Within hybrid DFT (HSE06), CdZn5Se4Te2 (#157) (-1.6% biaxial strain parallel to (0001)) is found to have a theoretical lowest direct band-gap energy E_dir of 1.900 eV, an elastic strain energy of 5.101 meV atom⁻¹ and a half-trace of the in-plane stress tensor (compression negative) of -1.870 GPa. Within r2SCAN+rVV10, melt-quenched amorphous Sb28Ge19Te32Se21 (remark: a learned potential made the glass; this method failed its lab check; its conductivities tend to be low) is found to have a κAF at 300 K of 0.158 W/m·K and a thermal diffusivity coefficient at 300 K of 0.125 mm²/s. ZrIr3Al2 (#123) was studied in DFT (r2SCAN), where its L* (CIELAB colour) equals 75, its a* value equals -4, its CIELAB b* (+ yellow, − blue) equals -1 and its colour coordinate C* (CIELAB) equals 4. Within DFT (r2SCAN), M'-type gadolinium tantalate (001) (O termination above O and GdTa, from the bulk band edges) is found to have a surface electron affinity of 3.28 eV. The V_{Ag} defect in AgAl3As2Se2 (#115) (at the chemical potential limit most favorable to the defect) was studied in r2SCAN with HSE06 band edges (remark: further charges may be stable), where its formation energy for EF in the middle of the band gap equals 0.03 eV. Within DFT (r2SCAN), Sc7Pd39BeAlSn8 (Imm2) is found to have a density ρ of 9.53 g cm⁻³, an energy relative to competing phases of 35 meV atom⁻¹, a cohesive energy Ec of 4.64 eV/atom and an electronic density of states at the Fermi level N(EF) of 0.21 per eV per atom. bismuth selenide (0001) (#166) was studied in r2SCAN+rVV10, where its specific surface energy equals 0.15 J m⁻². In3GaP2As2 (Fmm2) was studied in DFT (PBEsol), where its theoretical widest DOS gap near the Fermi level EF equals 0.210 eV and its theoretical energy gap between occupied and unoccupied states equals 0.210 eV. Rb2BeI4 (#11) was studied in r2SCAN+rVV10, where its density ρ equals 4.06 g cm⁻³, its energy relative to competing phases equals -38 meV atom⁻¹ and its cohesive energy Ec equals 2.90 eV/atom. Within DFT (r2SCAN), Ge2CdS2Te (P-3m1) is found to have a me* of 0.17 m_e. Within DSH, TlCu3S2 (#164) is found to have a theoretical electronic band gap of 2.40 eV. LaRh2ZnSi (P4/nmm) was studied in DFT (r2SCAN), where its absorption cross section per unit volume of a small sphere in water from 400 to 700 nm equals 14 μm²/μm³ and its absorption cross section per unit volume of a small sphere in water from 700 to 1350 nm equals 5.2 μm²/μm³. Within hybrid DFT (HSE06), Cs2Cd(SeO3)2 (#166) is found to have a theoretical electronic band gap of 5.20 eV. Fe2Pt3Co (#12) was studied in hybrid DFT (HSE06), where its ΔHf equals -0.58 eV/atom. SrNpO3 (#74) was studied in r2SCAN+U, where its ΔHf equals -3.42 eV/atom. melt-quenched amorphous 44.9In2O3–34.8SnO2–20.3WO3 (mol%) was studied in DFT (r2SCAN) (remark: a learned potential made the glass), where its static relative permittivity equals 17.919. TmScCr4Si4 (#123) was studied in DFT (r2SCAN), where its bulk modulus B equals 105 GPa. RhSbSe (#29) was studied in DFT (r2SCAN), where its shear modulus G equals 75.0 GPa, its Young's modulus equals 187 GPa, its Poisson ratio equals 0.25, its density ρ equals 8.36 g cm⁻³, its bulk modulus under hydrostatic loading equals 123 GPa and its AU equals 0.22. Measurements on RhSbSe (pyrite-type derivative) find a density of 8.56 g/cm³ (298 K, ordered, X-ray density). Within DFT (r2SCAN), Pt5Sn2 (#123) is found to have a bare Drude plasma energy of 3.02 eV, a lowest unscreened intraband plasma energy over electric-field directions of 2.88 eV, a lowest-energy plasmon of 20.04 eV, a −ε′/ε″ (633 nm) of 0.20, a total solar absorptance of an opaque surface of 37 % and a light transmittance τv of a 10 nm layer of 17 %. Tl2MoBr6 (#87) was studied in r2SCAN+U+rVV10, where its B/G equals 3.08, its longitudinal elastic wave velocity (vl) equals 2.29 km s⁻¹, its transverse elastic wave velocity vt equals 1.09 km s⁻¹, its average acoustic velocity equals 1.23 km s⁻¹, its Debye temperature θD equals 117 K and its lower limit of lattice thermal conductivity equals 0.26 W/m·K. NaCdPO4 (I-4) was studied in MACE-MPA-0 (machine-learned potential), where its ΔHf equals -2.15 eV/atom. La8Ir3 (#148) was studied in DFT (r2SCAN), where its real permittivity ε′ at 633 nm equals -4.6 and its optical dielectric constant (imaginary part, 633 nm) equals 16. Ni3Rh2 (#139) was studied in DFT (r2SCAN), where its absorption cross section per unit volume of a small sphere in water from 400 to 700 nm equals 10 μm²/μm³ and its absorption cross section per unit volume of a small sphere in water from 700 to 1350 nm equals 2.7 μm²/μm³. C12H14FeN2O2S2 (#2) was studied in hybrid DFT (HSE06), where its theoretical minimum direct energy gap equals 3.23 eV and its theoretical band gap in the presence of spin-orbit coupling equals 3.21 eV. Holes in Mg2ZnS3 (#9) was studied in r2SCAN with spin–orbit coupling, where its S (600 K, doping 1e+18 cm⁻³) equals 752 μV K⁻¹, its S (600 K, doping 1e+19 cm⁻³) equals 554 μV K⁻¹, its S (600 K, doping 1e+20 cm⁻³) equals 357 μV K⁻¹ and its S (600 K, doping 1e+21 cm⁻³) equals 170 μV K⁻¹. Within WC, HfTaNbN3 (#156) is found to have a volume per atom of 10.9 Å^3/atom. Within DFT (r2SCAN), Y2ZnMg (P4/mmm) is found to have an average DOS within approximately ±0.4 eV of the Fermi level of 0.841 states/eV per atom. ordered Ga2.5Al0.5N2P (#146) was studied in DFT (r2SCAN), where its ΔHf equals -0.51 eV/atom. Within DFT (r2SCAN), Sc4In2O9 (P-3c1) (at 300 K) is found to have a frequency ω at which the normalized cumulative κL reaches 50% of 72 1/cm and a frequency ω at which the normalized cumulative κL reaches 90% of 149 1/cm. CaLa2InN (#123) was studied in r2SCAN+rVV10, where its bulk modulus B equals 67 GPa. MnInVF6 (C2) was studied in r2SCAN+U, where its net magnetization equals 0.78 μB/atom. Within hybrid DFT (HSE06), Ru2PtNi (#65) is found to have a volume per atom of 13.1 Å^3/atom.